DFT results

tetragonal YSc3Ir4 in P4/mmm by r²SCAN (remark: metallic, and in good metals electrons carry most of the heat) -> bulk over shear modulus 2.79, longitudinal sound speed 4.58 km/s, transverse sound speed 2.26 km/s, mean sound speed 2.53 km/s, Debye temperature 291 K, minimum lattice thermal conductivity 0.75 W/(m K)
LaCu3Mn4O12 in Im-3 by r2SCAN+U (remark: metallic, and in good metals electrons carry most of the heat) -> bulk over shear modulus 2.02, longitudinal sound speed 7.48 km/s, transverse sound speed 4.08 km/s, mean sound speed 4.56 km/s, Debye temperature 634 K, minimum lattice thermal conductivity 1.9 W/(m K)
CeCo2P2 in I4/mmm by r²SCAN (remark: metallic, and in good metals electrons carry most of the heat) -> bulk over shear modulus 1.27, longitudinal sound speed 6.17 km/s, transverse sound speed 3.83 km/s, mean sound speed 4.22 km/s, Debye temperature 517 K, minimum lattice thermal conductivity 1.3 W/(m K)
tetragonal Y2FeNi3Ge4 in P-4m2 by r²SCAN (remark: metallic, and in good metals electrons carry most of the heat) -> bulk over shear modulus 2.35, longitudinal sound speed 5.22 km/s, transverse sound speed 2.72 km/s, mean sound speed 3.04 km/s, Debye temperature 360 K, minimum lattice thermal conductivity 0.93 W/(m K)